γ-TeO<sub>2</sub> by PBE → unit-cell volume 201.8 Å³, number of formula units Z 4
Zr<sub>2</sub>GaBiTe<sub>2</sub> [P-4m2, no. 115] by MACE-MPA-0 (machine-learned potential) → unit-cell volume (Z = 1) 143.7 Å³, volume per atom 23.95 Å³
ZrPt<sub>7</sub> [Fm-3m, no. 225] by PBEsol → unit-cell volume 496.3 Å³, number of formula units Z 4
Mn<sub>2</sub>AlC<sub>2</sub> [Cmmm, no. 65] by MACE-MPA-0 (machine-learned potential) (remark: doubtful: it relaxed to a cell whose proportions differ from the given one's by over 8%) → unit-cell volume 85.83 Å³, number of formula units Z 2
Ba<sub>3</sub>Y<sub>2</sub>O<sub>6</sub> [I4/mmm, no. 139] by r2SCAN → unit-cell volume (Z = 2) 410.7 Å³
BaGeP2 [I-42d] by PBEsol+D3(BJ) → unit-cell volume 390.9 Å³, number of atoms in the cell 16
Ir<sub>2</sub>PtCoSi<sub>4</sub> [Pm, no. 6] by PBE → unit-cell volume (Z = 1) 112.8 Å³
Cu2FeSc4AlO10 [P-6m2] by r2SCAN+U → unit-cell volume (Z = 1) 211.1 Å³, volume per atom 11.73 Å³
HfIrAuZn [I-4m2, no. 119] by r2SCAN → unit-cell volume 129.1 Å³, number of formula units Z 2
Ti8C5 [R-3m] by PBE → unit-cell volume (hexagonal axes) 484.7 Å³, number of formula units Z 3
Cs<sub>2</sub>AgYF<sub>6</sub> [Fm-3m, no. 225] by r2SCAN → unit-cell volume 782.9 Å³, number of atoms in the cell 40
GeSnO<sub>4</sub> [P-42<sub>1</sub>m, no. 113] by PBE → unit-cell volume 136.4 Å³, number of atoms in the cell 12